{"compound": "LuAP (AlLuO3)", "method": "r²SCAN", "ε_STH − ε_VBM [eV]": 1.43, "hole self-trapping energy [eV]": 0.465}
{"compound": "TiZr4ScGe4", "space_group": "P4/m", "method": "rMS-RPBEl", "remark": "doubtful: it includes the strain energy of another functional's geometry", "E_f [eV/atom]": -0.85}
{"compound": "Sn2InAcBr8", "space_group": "P-1", "method": "r2SCAN+rVV10", "avg. Bader charge (In) [e]": 0.76, "avg. Bader charge (Ac) [e]": 2.17, "avg. Bader charge (Sn) [e]": 1.21, "avg. Bader charge (Br) [e]": -0.67}
{"compound": "Pt5Ta", "space_group": "Cmmm", "system": "at 4 GPa", "method": "EAM (force field)", "lowest zone-centre optic mode frequency (negative when imaginary) [1/cm]": 85.49}
{"compound": "MnZrB2O6", "space_group": "R-3", "system": "temperature: 300", "method": "r2SCAN+U", "remark": "without scattering by spins", "largest eigenvalue of κ_lat (r2SCAN+U, phonon BTE, T = 300 K) [W/mK]": 7.32, "r2SCAN+U BTE mean phonon thermal conductivity at 300 K neglecting phonon-isotope scattering [W/mK]": 6.87, "a-axis lattice thermal conductivity κ_lat at 300 K (r2SCAN+U, phonon BTE) [W/mK]": 7.32, "lattice thermal conductivity along the b axis at 300 K (BTE, r2SCAN+U) [W/mK]": 7.32, "κph ∥ c (300 K, BTE, r2SCAN with Hubbard U) [W/mK]": 5.52}
{"compound": "CoBaRbH6", "space_group": "F-43m", "method": "r2SCAN shifted to the HSE06 gap", "direct absorption onset at α = 10 μm⁻¹ [eV]": 5.97, "589 nm absorption coefficient due to k-conserving transitions [per μm]": 0.00, "theoretical maximum power conversion efficiency of a 0.5 μm thick solar cell from direct absorption [%]": 0.0}
{"compound": "VCrO4", "space_group": "Imma", "method": "r2SCAN+U", "maximum sphere-projected spin moment [μ_B]": 2.37, "stabilization energy of the best altermagnetic state over the best competing magnetic state [meV per magnetic atom]": -7.3, "observed": "VCrO4 (Cmcm): ordered moment = 2.1 μB (for Cr, 4.2 K)"}
{"compound": "NdNaO2", "space_group": "I41/amd", "method": "r²SCAN", "rms displacement of Na along c at 298 K [angstrom]": 0.220, "rms vibrational amplitude of sodium in a direction perpendicular to c at 298 K [angstrom]": 0.092, "rms displacement of Nd along c at 298 K [angstrom]": 0.074, "rms vibrational amplitude of neodymium in a direction perpendicular to c at 298 K [angstrom]": 0.070, "rms displacement of O along c at 298 K [angstrom]": 0.097, "rms vibrational amplitude of oxygen in a direction perpendicular to c at 298 K [angstrom]": 0.084}
{"compound": "GaV4GeC2", "space_group": "P-6m2", "method": "PET-OMat-S (machine-learned potential)", "bulk modulus B0 [GPa]": 170}
{"compound": "In5P3S3", "space_group": "Pmm2", "method": "Boltzmann equation in r2SCAN", "ratio of coherence conductivity κc to total lattice thermal conductivity κL at 300 K (BTE with the r2SCAN functional) [%]": 1.01, "ratio of largest to smallest principal lattice thermal conductivity at 300 K from the phonon Boltzmann equation at the r²SCAN level": 2.52, "lowest principal lattice thermal conductivity at 300 K from the phonon Boltzmann equation with r2SCAN force constants [W/mK]": 4.13, "mean fractional phonon linewidth at T = 300 K from r²SCAN Boltzmann transport calculations [%]": 1.11, "BTE-calculated mean phonon thermal conductivity κph at 300 K using the r²SCAN functional [W/mK]": 6.93}
{"compound": "AlB2-type Ga2Ba", "space_group": "P6/mmm", "method": "r2SCAN+SOC", "E_f [eV/atom]": -0.58}
{"compound": "CH6N6O5", "space_group": "P-1", "method": "r2SCAN+rVV10", "convex hull distance ΔE_hull [meV per atom]": 491, "atomization energy per atom [eV/atom]": 3.89, "crystal density [g/cm^3]": 1.99}
{"compound": "C10H4Cl4N2O2", "space_group": "C2/c", "method": "r2SCAN+D3(BJ)", "remark": "doubtful: two programs disagree under rVV10", "b-axis lattice constant [angstrom]": 4.255}
{"compound": "Rh5Ge2Si", "space_group": "Pbam", "system": "(1 0 0) slab, 13.4 Å film", "method": "rev-vdW-DF2", "remark": "doubtful: it includes the strain energy of another functional's geometry", "surface energy σ [J m-2]": 1.81}
{"compound": "Rh2Ir7Pt", "space_group": "P-1", "method": "r²SCAN", "ratio of absorption cross-section to particle volume for a small sphere suspended in water at wavelengths of 400 to 700 nm [μm²/μm³]": 6.9, "ratio of absorption cross-section to particle volume for a small sphere suspended in water at wavelengths of 700 to 1350 nm [μm²/μm³]": 1.7}
{"compound": "BaNdGaO4", "space_group": "P212121", "method": "HSE06", "electronic part of the relative permittivity (εel)": 3.87, "refractive index n": 1.97, "Δn": 0.014, "electronic zero-frequency reflectivity R(0)": 0.106, "electronic polarisability [Å³ per formula unit]": 12.1}
{"compound": "Pd5HfSi", "space_group": "P4/mmm", "method": "r²SCAN", "remark": "without LO-TO splitting", "highest optical phonon frequency at Γ [1/cm]": 345}
{"compound": "Mg2VP3O11", "space_group": "P21/c", "method": "HSE06", "computed smallest direct gap [eV]": 3.37}
{"compound": "CaH2P2O7", "space_group": "C2/c", "system": "S on O's site, site 4e at 0 0.53 0.25", "method": "HSE06", "charge-state transition level (+2/+1) referenced to the VBM [eV]": 0.59, "charge-state transition level (+2/+1) under the CBM [eV]": 7.11, "charge-state transition level (+1/0) referenced to the VBM [eV]": 1.16, "charge-state transition level (+1/0) under the CBM [eV]": 6.54}
{"compound": "VTa2Ba3O9", "space_group": "P-3m1", "system": "(01-12) slab, terminated by a half-occupied layer of O over BaTaO", "method": "r2SCAN+U", "surface energy σ [J m-2]": 1.12}
{"compound": "ordered Ta0.5Nb0.5PtSe3Te", "space_group": "P3m1", "system": "2 + 2 superlattice", "method": "r2SCAN+D3(BJ)", "volume [A^3/atom]": 23.3}
{"compound": "CuYSrTe2Se", "space_group": "Cmcm", "system": "at 300 K", "method": "r2SCAN+rVV10", "median phonon MFP for thermal transport [nm]": 22, "median heat-carrier speed [km s⁻¹]": 1.9, "median lifetime of heat-carrying phonons [ps]": 10}
{"compound": "WZr3N6", "space_group": "Cmc21", "system": "at 600 K", "method": "r²SCAN", "lattice contribution to the thermal conductivity parallel to a [W/mK]": 3.8, "b-axis lattice thermal conductivity [W/mK]": 2.6, "κL along c [W/mK]": 4.1}
{"compound": "PtFe3", "space_group": "Pm-3n", "system": "spins up-up-down", "method": "PBEsol", "mean nearest-neighbour (NN) spacing [angstrom]": 2.397}